Calculated properties

Task: estimate the r2SCAN0 result for CoH6La (R-3m).
Answer: calculated direct gap E_g,dir 4.486 eV

Task: estimate the r²SCAN result for Co3Zn (P4/mmm).
Answer: average volume per atom 11.4 Å^3/atom

Q: What does r²SCAN give for LaPS (Pnma)?
A: The S-site V_zz is 1.34 ×10²¹ V/m², the asymmetry parameter η of the S EFG tensor is 0.69, the magnitude of the S quadrupole coupling constant is 2.26 MHz and the highest-frequency S NQR line is 1.21 MHz.

Task: estimate the r2SCAN+rVV10 result for C4H9N (P21/c).
Answer: m_e* at 8° from the ab-plane normal 0.96 m_e, electron mass 8° off the a-axis 1.1 m_e and electron effective mass along the b axis 2.0 m_e